{"compound": "SrVₓGe₁₋ₓO₃ (x = 0.25)", "space_group": "Pm3̄m, no. 221", "system": "chemically disordered alloy", "method": "hybrid DFT (HSE06)", "theoretical band gap [eV]": 2.5}
{"compound": "Ba₂CaPd₃O₆", "space_group": "Fmmm, no. 69", "system": "free holes", "method": "r2SCAN+SOC", "highest power factor normalised by the relaxation time at 300 K [×10¹⁰ W/(m K² s)]": 9.5, "highest power factor normalised by the relaxation time at 600 K [×10¹⁰ W/(m K² s)]": 7.9, "highest power factor normalised by the relaxation time at 900 K [×10¹⁰ W/(m K² s)]": 6.8}
{"compound": "CoNiSb", "space_group": "P4/nmm, no. 129", "method": "DFT (r2SCAN)", "largest spin magnetic moment in an atom-centered sphere [μ_B]": 1.82}
{"compound": "La₂Zn₄In₃Al", "space_group": "P4̄m2, no. 115", "method": "DFT (r2SCAN)", "La 5d partial density of states at the Fermi level per eV per La atom": 0.62, "La 4f partial density of states at the Fermi level per eV per La atom": 0.083, "Zn 3d partial density of states at the Fermi level per eV per Zn atom": 0.010, "In 5s partial density of states at the Fermi level per eV per In atom": 0.024, "In 5p partial density of states at the Fermi level per eV per In atom": 0.32, "Al 3p partial density of states at the Fermi level per eV per Al atom": 0.24}
{"compound": "Sc₄GaAs₅", "space_group": "Imm2, no. 44", "method": "hybrid DFT (HSE06)", "remark": "doubtful: it includes the strain energy of another functional's geometry", "formation energy per atom [eV/atom]": -0.9}
{"compound": "Zr₅TaGe₄", "space_group": "P4/m, no. 83", "system": "(001) plane strained biaxially by +1%", "method": "GAM", "remark": "doubtful: the k-mesh, or the interpolation on it, may be too coarse", "average DOS within approximately ±0.2 eV of the Fermi level [states/eV per atom]": 0.587}
{"compound": "Ba2SrZn", "space_group": "P4mm", "method": "DFT (r2SCAN)", "shortest Sr–Zn bond length [Å]": 3.39, "shortest Ba–Zn bond length [Å]": 3.53, "smallest barium–barium separation d_min [Å]": 4.11}
{"compound": "SrPdBi₃", "space_group": "Pmn2₁, no. 31", "method": "r2SCAN+rVV10", "mean atomic volume [Å³/atom]": 30}
{"compound": "Mg₂ZnP₂", "space_group": "P3m1, no. 156", "method": "r2SCAN shifted to the HSE06 gap", "ordinary-ray index of refraction at a wavelength of 589 nm": 3.34, "refractive index nc at 589 nm": 3.48}
{"compound": "C₁₆H₁₄K₂N₆O₅", "space_group": "C2, no. 5", "method": "r2SCAN+rVV10 shifted to the HSE06 gap", "photon energy at which the direct absorption coefficient reaches 1 μm⁻¹ [eV]": 4.35, "theoretical onset energy in excess of the band gap Eg [eV]": 0.25, "photon energy at which the direct absorption coefficient reaches 10 μm⁻¹ [eV]": 4.35, "direct contribution to the absorption coefficient at 589 nm [per μm]": 0.00, "η_max of an ideal 0.5 μm thick solar cell (direct transitions only) [%]": 0.0}
{"compound": "K₂ScInO₄", "space_group": "P2/m, no. 10", "method": "MACE-MPA-0+D3(BJ) (machine-learned potential)", "bulk modulus K [GPa]": 98}
{"compound": "Ta₂Cr₃Ge", "space_group": "R3̄m, no. 166", "method": "DFT (r2SCAN)", "real permittivity ε′ at 633 nm": 2.5, "ε2 at 633 nm": 30}
{"compound": "Ca2ZrTiN4", "space_group": "P2/m", "method": "DFT (r2SCAN)", "distance to the convex hull [meV/atom]": 45, "cohesive energy [eV/atom]": 5.87, "calculated density [g/cm3]": 4.60}
{"compound": "CdZn₅STe₃Se₂", "space_group": "Pm, no. 6", "system": "cell parameters taken from MgZn₅STe₃Se₂", "method": "DFT (r2SCAN)", "hole effective mass (harmonic mean over directions) [m_e]": 0.300}
{"compound": "BiS₂", "space_group": "C2/m, no. 12", "system": "conduction electrons", "method": "r2SCAN+SOC", "remark": "The undoped crystal's own electrons and holes change the coefficient by 10 μV/K or more up to 10¹⁸ per cm³ at 900 K, and the second set's often at heavier doping and lower temperature too. Those values hang on the gap, and on giving electrons and holes the same relaxation time. r2SCAN usually makes a gap too narrow. HSE06 gives these bands a gap of 1.23 eV", "peak thermoelectric power factor per relaxation time at 300 K for a thermopower magnitude of 100 μV/K or more [×10¹⁰ W/(m K² s)]": 6.6}
{"compound": "Ir₂ZnAl", "space_group": "Fm3̄m, no. 225", "method": "DFT (r2SCAN)", "mean atomic volume [Å³/atom]": 13}